Simulation summary

MgIr7 intermetallic (#225) by r²SCAN → interband ε2 (3 eV) 13, interband ε2 (5 eV) 7.2
palladium tin telluride (Pd6SnTe) (#123) by r²SCAN → volume 16.4 Å³ per atom
ordered In0.75Ga0.25As (#115), biaxially strained by +0.75% in the (110) plane by PET-OMAD-S (machine-learned potential) → lowest optical phonon at the zone centre (negative if imaginary) 45.65 cm⁻¹
magnesium gallium oxide (MgGa4O7) (#15), T = 300 K by r²SCAN → median free path (heat carriers) 33 nm, median speed (heat carriers) 2.8 km/s, median lifetime (heat carriers) 11 ps
K2UTe3O12 (#166) by r²SCAN → formation energy -1.74 eV per atom
YAlS3 (Pnma), electrons by r2SCAN with spin–orbit coupling → Seebeck coefficient at 600 K (doping 1e+18 per cm³) -703 μV/K, Seebeck coefficient at 600 K (doping 1e+19 per cm³) -505 μV/K, Seebeck coefficient at 600 K (doping 1e+20 per cm³) -310 μV/K, Seebeck coefficient at 600 K (doping 1e+21 per cm³) -134 μV/K
SrPdSn2 (Cmcm) by r²SCAN → mean Bader basin volume (Sr) 20.3 Å³, mean Bader basin volume (Pd) 23.4 Å³, mean Bader basin volume (Sn) 29.1 Å³
Ba16LaCu7TaTe7O48 (Cmmm) by r²SCAN (remark: the magnetic order is undecided) → largest atomic moment 0.67 μB, magnetisation 0.01 T, lead of parallel spins over the best other order -16 meV per magnetic atom